- HgBe4TeSe3 (P3m1), temperature: 300: Boltzmann equation in PET-MAD, on a structure that the potential relaxed and DFT didn't proportion of heat-carrying phonon scattering due to 4-phonon interactions at 300 K (Peierls-Boltzmann equation, machine-learning force field) 8.8 %, phonon MFP at 50% of cumulative κL at 300 K from the Boltzmann transport equation with an MLIP 42.5 nm, BTE-calculated a-axis lattice thermal conductivity κL at T = 300 K using a machine learning potential (MLP) 18.96 W/m·K, b-axis lattice thermal conductivity at 300 K (machine-learned interatomic potential, phonon BTE) 18.96 W/m·K, phonon thermal conductivity along the c axis at 300 K from the BTE with an ML potential 3.24 W/m·K